compound & space group & case & theory & surface ionization potential [eV] \\
\hline
BiCa$_2$Ba$_2$SbS(112) slab & I4mm & terminated by half a plane of S, with Bi beneath, from the bulk band edges & r²SCAN+rVV10 & 4.15 \\